* TiMoCN [P-3m1, trigonal]: PBEsol+DMFT electronic heat capacity coefficient 12.008 mJ/(mol K²)
* SrCoGa [P4/nmm, tetragonal]: PBEsol+DMFT electronic heat capacity coefficient 3.846 mJ/(mol K²)